DFT results

orthorhombic VMnP (Pnma, orthorhombic), transition: Néel | PBE force theorem | Curie–Weiss temperature from the magnetic force theorem 304 K | magnon bandwidth from the magnetic force theorem 249 meV | speed of spin waves within the force-theorem approach 35.6 km s⁻¹
trigonal Cs₂NbVBr₆ (P-3m1, trigonal), transition: Néel | PBE force theorem | Curie–Weiss temperature from the magnetic force theorem -382 K
tetragonal MnCoGe (P4/nmm, tetragonal), transition: Néel | PBE force theorem | Curie–Weiss temperature from the magnetic force theorem 328 K | magnon bandwidth from the magnetic force theorem 407 meV | speed of spin waves within the force-theorem approach 18.6 km s⁻¹
KLaTc2O6 (R32), transition: Néel | PBE force theorem | Curie–Weiss temperature from the magnetic force theorem -713 K | magnon bandwidth from the magnetic force theorem 313 meV | speed of spin waves within the force-theorem approach 115.6 km s⁻¹